Simulation summary

At the r2SCAN level, CaCuSn in Pnma shows an average Bader charge of Ca of 1.36 e, an average Bader charge of Cu of -0.57 e and an average Bader charge of Sn of -0.79 e.
At the r²SCAN+rVV10 level, C9H4S4 in C2/c shows an average Bader charge of C of -0.16 e, an average Bader charge of H of 0.07 e and an average Bader charge of S of 0.30 e.
At the r2SCAN level, intermetallic Ca3In2 in P42/mnm shows an average Bader charge of Ca of 1.21 e and an average Bader charge of In of -1.81 e.
At the r²SCAN+rVV10 level, C10H10CdCl2N2S2 in Fdd2 shows an average Bader charge of N of -1.34 e, an average Bader charge of H of 0.19 e, an average Bader charge of Cd of 1.03 e, an average Bader charge of C of 0.15 e, an average Bader charge of S of -0.17 e and an average Bader charge of Cl of -0.69 e.
At the r2SCAN level, intermetallic Sc2Rh3Sn in P-3m1 shows an average Bader charge of Sc of 1.59 e, an average Bader charge of Rh of -1.16 e and an average Bader charge of Sn of 0.30 e.
According to r2SCAN, ordered LaRh2Ge0.5Si1.5 in P-4m2 has an average Bader charge of La of 1.59 e, an average Bader charge of Rh of -1.04 e, an average Bader charge of Ge of 0.06 e and an average Bader charge of Si of 0.30 e.
At the r2SCAN level, intermetallic NiIrIn2 in P4/mmm shows an average Bader charge of Ni of -0.34 e, an average Bader charge of Ir of -0.93 e and an average Bader charge of In of 0.64 e.
According to r2SCAN, intermetallic PdAu3 in Pmmn has an average Bader charge of Pd of 0.10 e and an average Bader charge of Au of -0.03 e.